Simulation summary

| Compound | Symmetry | Theory | Result |
|---|---|---|---|
| tetragonal SrC2 | No. 139 | PBE | volume of the conventional unit cell 115.4 Å³; number of formula units Z 2 |
| HfTi3Ru2 | P4/mmm | r2SCAN | unit-cell volume (6 atoms) 96.18 Å³ |
| Na2BeGeSb2 | P3m1 | HSE06 | volume of the conventional unit cell 155.0 Å³; number of atoms in the cell 6 |
| ScMoB2 | No. 38 | SevenNet-l3i5 (machine-learned potential) | cell volume (8 atoms) 92.07 Å³ |
| In4GaPAs4 | R3m | HSE12 | unit cell volume (hexagonal axes) 798.0 Å³; number of atoms in the cell 30 |
| Mo | Im-3m | OFR2 | volume of the unit cell (2 atoms) 30.88 Å³ |
| TiS2 | No. 136 | MACE-MPA-0 (machine-learned potential) | volume of the conventional unit cell 117.7 Å³; number of formula units Z 2 |
| Fe2Si | P-62m | mBEEF | unit cell volume 102.2 Å³; number of atoms in the cell 9 |
| wolframite-type ScTaO4 | - | r2SCAN | cell volume V 139.7 Å³; number of atoms in the cell 12 |
| Ru3IrGeSi3 | No. 146 | N12 | unit cell volume (hexagonal axes) 321.1 Å³; number of atoms in the cell 24 |
| Rb2ZnGeCl6 | No. 148 | r²SCAN+rVV10 | unit-cell volume (hexagonal axes, 30 atoms) 772.5 Å³; volume per atom 25.75 Å³ |
| FePt3Ni4 | No. 71 | EAM (force field) | unit cell volume 193.3 Å³; number of formula units Z 2 |